Formula & Space group & System & Functional & Remark & Surface energy γ [J/m²] \\
\hline
Ca1 Sn5 Sr2 & Cmcm, orthorhombic & (0 0 1) facet & r2SCAN & - & 0.56 \\
ZrSiO & P4/nmm & (100) surface & r2SCAN & - & 1.19 \\
Ti2Nb3Cu2 & I4/mmm & (001) surface & r2SCAN & - & 2.15 \\
V9Os3Ir2B22 & P-6m2 & (10-12) surface & r2SCAN & - & 3.37 \\
Mg6Ni13Rh3Si7 & R3m & (01-15) surface, no spin & r2SCAN & - & 1.97 \\
O19 Os4 Sr7 & C2/m, monoclinic & (0 1 0) facet, top layer a half layer of O, then Sr$_{7}$Os$_{4}$O$_{7}$, 12 O and Sr$_{7}$Os$_{4}$O$_{7}$ & r2SCAN & - & 0.90 \\
Al4 Ir3 & R$\bar{3}$m, rhombohedral & (0001) facet, 20.2 Å slab & LDA & doubtful: it includes the strain energy of another functional's geometry & 1.78 \\
Zr4Pd2N & Fd-3m & (100) surface & r2SCAN & - & 2.06 \\
ErPt$_{2}$ Laves phase & - & (2 1 0) facet & r2SCAN & - & 1.65 \\
MnFeP2 & Pmc21 & (110) surface & r2SCAN & - & 1.33 \\
inverse trirutile WV$_{2}$O$_{6}$ & - & (0 0 1) facet, 8.6 Å slab & HSE06 & doubtful: it includes the strain energy of another functional's geometry & 1.18 \\
Bi1 S2 & C2/m, monoclinic & (0 1 0) facet, top layer Bi1 S2, then Bi1 S2 & r2SCAN+rVV10 & - & 0.59 \\
Hg1 Ni3 O4 & P6$_{3}$/mmc, hexagonal & (10$\bar{1}$0) facet & r2SCAN+U & - & 1.01 \\
Al1 Co2 Ni1 & I$\bar{4}$m2, tetragonal & (1 0 0) facet, 9.1 Å slab & r2SCAN & doubtful: it includes the strain energy of another functional's geometry & 2.27 \\
Sc3SiSe2 & C2/c & (010) surface, 5.7 Å film & TM & doubtful: it includes the strain energy of another functional's geometry & 1.70 \\
Mg1 P4 & P2$_{1}$/c, monoclinic & (1 0 $\bar{2}$) facet & r2SCAN & - & 0.90 \\
Zr5RuSb3 & P63/mcm & (10-10) surface & r2SCAN & - & 0.91 \\
Al8 B16 Bi7 Mo1 O48 & C2, monoclinic & (1 1 $\bar{1}$) facet & r2SCAN & may be polar & 0.94 \\
Nb5 O16 Ru3 & Cmm2, orthorhombic & (0 1 0) facet & r2SCAN & - & 0.96 \\
As1 Bi1 Sr3 & Pmmn, orthorhombic & (1 0 0) facet, 7.2 Å slab & PBEsol & - & 0.73 \\
P1 Ti3 & I$\bar{4}$, tetragonal & (1 2 1) facet & r2SCAN & - & 2.29 \\
Ba3 O5 S1 Sc2 & P4/mmm, tetragonal & (0 0 1) facet, top layer a half layer of S, then Ba & r2SCAN & - & 0.58 \\
Bi1 O3 Tb1 & R$\bar{3}$, rhombohedral & (0001) facet & r2SCAN & - & 0.24 \\
Ca1 Ga2 Ge2 Sr2 & Immm, orthorhombic & (0 1 0) facet, 4.6 Å slab & r2SCAN+SOC & doubtful: it includes the strain energy of another functional's geometry & 0.85 \\
Ba1 P10 & Cmc2$_{1}$, orthorhombic & (1 1 0) facet, top layer P, then P and P & r2SCAN & - & 0.64 \\
La6 P3 S2 Se1 & C2/m, monoclinic & (0 0 1) facet, top layer a half layer of P, then La and S & r2SCAN+rVV10 & - & 1.45 \\
As1 Na1 S4 Sr2 Y2 & C2/m, monoclinic & (2 0 1) facet & r2SCAN & - & 0.61 \\
B1 O3 Tm1 & C2/c, monoclinic & (3 0 $\bar{1}$) facet & r2SCAN & - & 1.05 \\
Fe1 O6 Ta1 Ti1 & P4$_{2}$nm, tetragonal & (1 1 0) facet, top layer 3 O, then Fe$_{2}$Ti$_{2}$Ta$_{2}$O$_{6}$ & r2SCAN+U & - & 0.96 \\
Hf1 Nb2 Sn1 & P2$_{1}$/m, monoclinic & (0 1 0) facet, 7.2 Å slab & r2SCAN+D3(BJ)+SOC & doubtful: it includes the strain energy of another functional's geometry & 2.43 \\
Ru4 V3 Zn1 & R$\bar{3}$m, rhombohedral & (11$\bar{2}$0) facet, 8.4 Å slab & HISS & doubtful: it includes the strain energy of another functional's geometry & 2.95 \\
Pd3 Se8 Ta2 & Pbam, orthorhombic & (1 1 0) facet & r2SCAN+rVV10 & - & 0.32 \\